First-principles data

formula; symmetry; system; theory; result
zinc-blende CdTe; F-43m; +0.8% uniaxial strain along [110]; MACE-MPA-0 (machine-learned potential); lowest optical phonon at the zone centre (negative if imaginary) 122.3 cm⁻¹
BaWFeP2; I-4m2; -; PET-OMat-S (machine-learned potential); lowest optical phonon at the zone centre (negative if imaginary) 76.78 cm⁻¹
monoclinic Ir5RhSi4; C2/m; +1.2% biaxial strain in the (001) plane; PET-OMat-S (machine-learned potential); lowest optical phonon at the zone centre (negative if imaginary) 74.20 cm⁻¹
trigonal SnTiSe2Te2; P3m1; -; r²SCAN+D3(BJ); lowest optical phonon at the zone centre (negative if imaginary) 20.63 cm⁻¹
orthorhombic BeZn4Se3Te2; Imm2; -; PET-OMat-S (machine-learned potential); lowest optical phonon at the zone centre (negative if imaginary) 45.29 cm⁻¹
monoclinic ordered Cd0.5Hg0.5Se0.5Te0.5; Pm; -; WC; lowest optical phonon at the zone centre (negative if imaginary) 23.11 cm⁻¹
MgCuZnCdSe4; I-4; at 2 GPa; r²SCAN; lowest optical phonon at the zone centre (negative if imaginary) 57.46 cm⁻¹
rhombohedral Zr4CN3; R-3m; at 3 GPa; GGA-PBEsol; lowest optical phonon at the zone centre (negative if imaginary) 129.3 cm⁻¹
skippenite (Bi2Se2Te); R-3m; +1.5% biaxial strain in the (0001) plane; LDA; lowest optical phonon at the zone centre (negative if imaginary) 45.65 cm⁻¹
rhombohedral Sr2AsCl; R-3m; -; GGA-PBEsol; lowest optical phonon at the zone centre (negative if imaginary) 86.34 cm⁻¹
tetragonal VGe2; I4/mmm; -; HSE06; lowest optical phonon at the zone centre (negative if imaginary) 170.0 cm⁻¹
VWO2; R-3m; -; AM05; lowest optical phonon at the zone centre (negative if imaginary) 135.8 cm⁻¹
monoclinic Cu2HgSiS4; Pc; -; PET-OMat-S (machine-learned potential); lowest optical phonon at the zone centre (negative if imaginary) 36.42 cm⁻¹
rhombohedral In3GaAl3Sb7; R3m; -; r²SCAN; "lowest optical phonon at the zone centre (negative if imaginary) 23.93 cm⁻¹; mean lattice thermal conductivity at 300 K 12.59 W/(m K); lattice thermal conductivity across the c axis at 300 K 15.02 W/(m K); lattice thermal conductivity along the c axis at 300 K 7.718 W/(m K); mean lattice thermal conductivity at 300 K with a single isotope of each element 12.76 W/(m K)"
monoclinic TiAlV2C4; C2/m; -; GGA-PBEsol; lowest optical phonon at the zone centre (negative if imaginary) 207.2 cm⁻¹
rhombohedral ordered Cd0.6Hg0.4Se; R3m; +1% biaxial strain in the (10-10) plane; r²SCAN; lowest optical phonon at the zone centre (negative if imaginary) 17.33 cm⁻¹
orthorhombic YRhAuCd; Pmmm; -; GGA-PBEsol; lowest optical phonon at the zone centre (negative if imaginary) 57.14 cm⁻¹
β-BaZrP2O8; -; -; GGA-PBEsol; lowest optical phonon at the zone centre (negative if imaginary) -46.76 cm⁻¹
rhombohedral Bi2Se3; -; -1.2% uniaxial strain along [11-20]; HSE06+D3(BJ); lowest optical phonon at the zone centre (negative if imaginary) 44.29 cm⁻¹
cubic YAlF6; Fm-3m; -; GGA-PBEsol; "lowest optical phonon at the zone centre (negative if imaginary) 16.08 cm⁻¹; mean electronic relative permittivity 1.975; long-wavelength refractive index (mean over directions) 1.405; birefringence (extraordinary less ordinary index) 0.000"
tetragonal LiRbK2OI2; I4mm; -; SevenNet-l3i5 (machine-learned potential); lowest optical phonon at the zone centre (negative if imaginary) -43.70 cm⁻¹
tetragonal PoGa2S4; I4/m; +3.6% biaxial strain in the (001) plane, other dimensions held; r²SCAN; "lowest optical phonon at the zone centre (negative if imaginary) 87.60 cm⁻¹; mean electronic relative permittivity 6.186; long-wavelength refractive index (mean over directions) 2.487; birefringence (extraordinary less ordinary index) -0.391"
PbCdSn2Se4; P2/m; -0.75% uniaxial strain along [100]; GGA-PBEsol; lowest optical phonon at the zone centre (negative if imaginary) 33.13 cm⁻¹
tetragonal Sc6GaN7; I4/mmm; -; GGA-PBEsol; lowest optical phonon at the zone centre (negative if imaginary) -39.48 cm⁻¹